Calculated properties

## vacancy-ordered double perovskite cesium hexachlorotitanate
r2SCAN+rVV10 results
Cs-site V_zz: 0.00 ×10²¹ V/m²
Ti-site V_zz: 0.00 ×10²¹ V/m²
Cl-site V_zz: 7.86 ×10²¹ V/m²
Cl-site field-gradient asymmetry parameter: 0.00
size of the Cl NMR quadrupolar coupling C_Q: 15.5 MHz
frequency of the uppermost Cl NQR line: 7.76 MHz

## FeGa3Ge2Y3 [No. 189]
DFT-r2SCAN results
elastic tensor component C11: 140 GPa
elastic tensor component C12: 49.5 GPa
elastic tensor component C13: 53.4 GPa
elastic tensor component C33: 191 GPa
elastic tensor component C44: 81.2 GPa

## zinc selenide, substitutional La on the Zn site, at the chemical potential limit most favorable to the defect
r2SCAN with HSE06 band edges results
ΔE_f(q = +1) with the Fermi energy at the VBM: 0.47 eV
ΔE_f(q = 0) with the Fermi energy at the VBM: 2.87 eV

## BeIn2SnAs2P2 [C2]
HISS+SOC results
lowest zone-centre optic mode frequency (negative when imaginary): 81.94 cm^-1